With r²SCAN, we obtain for MgZn4O5 [P3m1] a highest linear electro-optical (Pockels) coefficient of 3.96 pm/V, a largest EO figure of merit n³r of 30.7 pm/V and a maximum electro-optic figure of merit n³r/ε (ε along the field) of 3.55 pm/V.

With r²SCAN, we obtain for La4O4S3 [Amm2] a highest linear electro-optical (Pockels) coefficient of 2.24 pm/V, a largest EO figure of merit n³r of 36.6 pm/V and a maximum electro-optic figure of merit n³r/ε (ε along the field) of 2.87 pm/V.

With r²SCAN, we obtain for BaLaON [Pca21] a highest linear electro-optical (Pockels) coefficient of 8.26 pm/V, a largest EO figure of merit n³r of 92.3 pm/V and a maximum electro-optic figure of merit n³r/ε (ε along the field) of 4.36 pm/V.

Calculations on InAlSe3 [Cmc21] with r2SCAN and r2SCAN+rVV10 yield a highest linear electro-optical (Pockels) coefficient of 3.66 pm/V, a largest EO figure of merit n³r of 50.8 pm/V and a maximum electro-optic figure of merit n³r/ε (ε along the field) of 3.92 pm/V.

With r²SCAN, we obtain for ordered Hf0.5Zr0.5RhSb [R3m] a highest linear electro-optical (Pockels) coefficient of 0.28 pm/V, a largest EO figure of merit n³r of 16.3 pm/V and a maximum electro-optic figure of merit n³r/ε (ε along the field) of 0.77 pm/V.

Calculations on AgHgAsS3 [Cc] with r²SCAN yield a highest linear electro-optical (Pockels) coefficient of 19.7 pm/V, a largest EO figure of merit n³r of 403 pm/V and a maximum electro-optic figure of merit n³r/ε (ε along the field) of 16.8 pm/V.

Calculations on Li2SrGeS4 [I-42m] with r²SCAN yield a highest linear electro-optical (Pockels) coefficient of 1.78 pm/V, a largest EO figure of merit n³r of 17.2 pm/V and a maximum electro-optic figure of merit n³r/ε (ε along the field) of 1.86 pm/V.

Calculations on Ba(AsF6)2 [P1] with r2SCAN and r2SCAN+rVV10 yield a highest linear electro-optical (Pockels) coefficient of 1.96 pm/V, a largest EO figure of merit n³r of 5.70 pm/V and a maximum electro-optic figure of merit n³r/ε (ε along the field) of 1.17 pm/V.

With r²SCAN, we obtain for K2SnO2 [P212121] a highest linear electro-optical (Pockels) coefficient of 0.70 pm/V, a largest EO figure of merit n³r of 4.70 pm/V and a maximum electro-optic figure of merit n³r/ε (ε along the field) of 0.73 pm/V.

With r²SCAN, we obtain for half-Heusler YNiBi a highest linear electro-optical (Pockels) coefficient of 8.50 pm/V, a largest EO figure of merit n³r of 741 pm/V, a maximum electro-optic figure of merit n³r/ε (ε along the field) of 32.9 pm/V and a RI of 4.433.

Calculations on AgMgPO4 [I-4] with r²SCAN yield a highest linear electro-optical (Pockels) coefficient of 3.18 pm/V, a largest EO figure of merit n³r of 13.6 pm/V and a maximum electro-optic figure of merit n³r/ε (ε along the field) of 2.27 pm/V.

With r2SCAN and r2SCAN+rVV10, we obtain for GeO [Pmn21] a highest linear electro-optical (Pockels) coefficient of 4.56 pm/V, a largest EO figure of merit n³r of 72.5 pm/V and a maximum electro-optic figure of merit n³r/ε (ε along the field) of 6.33 pm/V.

Calculations on Ba4Ta2WO12 [R3m] with r²SCAN yield a highest linear electro-optical (Pockels) coefficient of 5.68 pm/V, a largest EO figure of merit n³r of 53.0 pm/V and a maximum electro-optic figure of merit n³r/ε (ε along the field) of 0.98 pm/V.

Calculations on PO2F [P212121] with r2SCAN and r2SCAN+rVV10 yield a highest linear electro-optical (Pockels) coefficient of 0.51 pm/V, a largest EO figure of merit n³r of 1.78 pm/V and a maximum electro-optic figure of merit n³r/ε (ε along the field) of 0.44 pm/V.

Calculations on VRhSn [F-43m] with r²SCAN yield a highest linear electro-optical (Pockels) coefficient of 2.67 pm/V, a largest EO figure of merit n³r of 435 pm/V, a maximum electro-optic figure of merit n³r/ε (ε along the field) of 9.80 pm/V and a RI of 5.464.

Calculations on NaMg4V3O12 [I-42d] with r²SCAN yield a highest linear electro-optical (Pockels) coefficient of 0.46 pm/V, a largest EO figure of merit n³r of 2.93 pm/V and a maximum electro-optic figure of merit n³r/ε (ε along the field) of 0.34 pm/V.

Calculations on BaTaNbS6 [P3] with r2SCAN and r2SCAN+rVV10 yield a highest linear electro-optical (Pockels) coefficient of 12.6 pm/V, a largest EO figure of merit n³r of 184 pm/V and a maximum electro-optic figure of merit n³r/ε (ε along the field) of 12.4 pm/V.

Calculations on half-Heusler FeTiTe with r²SCAN yield a highest linear electro-optical (Pockels) coefficient of 1.89 pm/V, a largest EO figure of merit n³r of 159 pm/V, a maximum electro-optic figure of merit n³r/ε (ε along the field) of 4.50 pm/V and a RI of 4.384.

With r2SCAN and r2SCAN+rVV10, we obtain for cubic Na3SbSe4 a highest linear electro-optical (Pockels) coefficient of 6.10 pm/V, a largest EO figure of merit n³r of 77.7 pm/V, a maximum electro-optic figure of merit n³r/ε (ε along the field) of 5.99 pm/V and a RI of 2.334.